DFT results

When zinc(II) sulfide (ZnS) in P6₃/mmc, No. 194 is calculated with DFT-LDA, the unit cell volume is 63.12 Å³ and the number of atoms in the cell is 4.